Simulation summary

Y₃Pd₂Al (P4/mmm) was studied in DFT-r2SCAN, where its distance to the convex hull equals 42 meV per atom, its cohesive energy (E_coh) equals 4.76 eV per atom, its DOS at EF equals 0.58 per eV per atom, its Sommerfeld parameter γ from the bare DOS at EF equals 8.22 mJ/(mol K²) and its crystallographic density Dx equals 6.31 g/cc.

Within DFT-r2SCAN, LaZnGa₃ (I4̄m2) is found to have a distance to the convex hull of 0.0 meV per atom, a cohesive energy (E_coh) of 3.37 eV per atom, a DOS at EF of 0.21 per eV per atom, a Sommerfeld parameter γ from the bare DOS at EF of 2.45 mJ/(mol K²) and a crystallographic density Dx of 6.93 g/cc.